Calculated properties

With DFT-PBEsol, we obtain for TaSi4C5 (space group R3m) a conventional cell volume (hexagonal axes, 30 atoms) of 333.5 Å³.
With r2SCAN+D4, we obtain for Cu2ZnHfTe4 (space group I-42m) a unit cell volume of 452.0 Å³, a number of formula units Z of 2 and a volume per atom of 28.25 Å³.